Computed values

| compound | symmetry | functional | result |
|---|---|---|---|
| C4H4ON2S | #2 | r²SCAN+rVV10 | hole effective mass at 23° from [1−11] 2.6 m_0; hole effective mass at 8° from [011] 6.8 m_0; hole effective mass at 26° from [110] 9.2 m_0 |
| neptunium pentoxide | #15 | DFT (r2SCAN) | hole effective mass along the c axis 5.2 m_0; hole mass along the b-axis 6.6 m_0 |
| Sr2CePtO6 | P21/c | DFT (r2SCAN) | effective mass of holes at 3° to the ab-plane normal 2.2 m_0; hole mass along the b-axis 2.7 m_0; mh* (3° from a) 2.9 m_0 |
| Na4P2Se6 | #12 | r²SCAN+rVV10 | hole mass along the b-axis 0.60 m_0; hole effective mass at 3° from [101] 2.4 m_0; hole effective mass at 3° from [10−1] 5.5 m_0 |
| C-type RhP3O9 | #9 | DFT (r2SCAN) | hole eff. mass (8° from bc-plane normal) 3.0 m_0; hole effective mass at 8° from the c axis 40 m_0 |
| C9H10N4O | #2 | r²SCAN+rVV10 | hole effective mass at 14° from [10−1] 3.3 m_0; hole effective mass at 17° from [1−11] 6.8 m_0 |
| trirutile nickel antimonate | - | r²SCAN+U | hole eff. mass (ab plane) 16 m_0; hole effective mass along the c axis 8.7 m_0 |
| NpLiCl6 | #148 | r²SCAN+rVV10 | hole eff. mass (ab plane) 4.6 m_0 |
| BeCd4Se5 | #82 | r²SCAN+rVV10 | hole eff. mass (ab plane) 0.79 m_0; hole effective mass along the c axis 0.87 m_0 |
| NpCeS4 | #123 | DFT (r2SCAN) | hole eff. mass (ab plane) 2.4 m_0; hole effective mass along the c axis 3.1 m_0 |
| β-K2SO4-type cesium tetrachlorozincate | - | r²SCAN+rVV10 | hole mass along the b-axis 0.73 m_0; hole mass along the a-axis 10 m_0; hole effective mass along the c axis 10 m_0 |
| NiFe3Sb2P6O24 | #146 | r²SCAN+U | hole eff. mass (ab plane) 44 m_0 |
| MgPbNaCl6 | #163 | r²SCAN+rVV10 | hole eff. mass (ab plane) 6.3 m_0; hole effective mass along the c axis 32 m_0 |
| RhHgCsCl6 | #149 | r²SCAN+rVV10 | hole eff. mass (ab plane) 6.7 m_0; hole effective mass along the c axis 29 m_0 |
| K2GaI3 | Immm | r²SCAN+rVV10 | hole mass along the b-axis 0.36 m_0; hole mass along the a-axis 2.8 m_0 |
| Ca3Ce2TiAs6 | C2/m | DFT (r2SCAN) | hole mass along the a-axis 0.81 m_0; hole mass along the b-axis 0.82 m_0; hole effective mass mh* normal to the (001) plane 1.3 m_0 |
| arsenic trioxide | #4 | r²SCAN+rVV10 | hole mass along the b-axis 1.3 m_0; mh* (21° from a) 1.4 m_0; hole effective mass at 15° from [101] 5.6 m_0 |
| TbNaS2 | #166 | DFT (r2SCAN) | hole eff. mass (ab plane) 0.88 m_0; hole effective mass along the c axis 2.1 m_0 |
| GaSO4F | #2 | DFT (r2SCAN) | mh* (10° from a) 2.4 m_0; hole effective mass at 10° from [1−1−1] 5.7 m_0; mh* (18° from b*) 35 m_0 |
| C5H6N3Br | #2 | r²SCAN+rVV10 | hole effective mass at 16° from [01−1] 5.2 m_0; mh* (11° from a) 16 m_0; hole effective mass at 13° from [1−1−1] 21 m_0 |
| VCsOBr4 | #5 | r²SCAN+rVV10 | hole effective mass at 2° from the c axis 1.2 m_0; hole eff. mass (2° from bc-plane normal) 4.9 m_0; hole mass along the b-axis 13 m_0 |
| CaP6N12H4 | #64 | DFT (r2SCAN) | hole effective mass along the c axis 1.4 m_0; hole mass along the b-axis 2.1 m_0; hole mass along the a-axis 6.4 m_0 |
| Na2SnSiO7C | #11 | DFT (r2SCAN) | hole eff. mass (13° from bc-plane normal) 30 m_0; hole mass along the b-axis 48 m_0 |